crystal; symmetry; case; theory; surface ionization energy [eV]
CdAs2; I4122; (211) surface, ending in half a plane of Cd over As, from the bulk band edges; HSE; 5.0